Formula; Symmetry; Method; Long-wavelength limit of the optical refractive index n_∞; High-frequency dielectric constant ε_∞; Refractive index at a wavelength of 589 nm; Optical absorption edge at 1 μm⁻¹ (direct transitions only) [eV]; Theoretical absorption onset relative to the band gap [eV]; Optical absorption edge at 10 μm⁻¹ (direct transitions only) [eV]
BaSrNbWO6; F-43m; r²SCAN+U shifted to the HSE06 gap; 2.86; 8.19; 1.18; 1.51; 1.27; 1.59